Simulation summary

tetragonal Ti6FeNi (space group I4/mmm, tetragonal) by DFT-r2SCAN → site-averaged Fe spin moment ms in atom-centred spheres 1.19 μ_B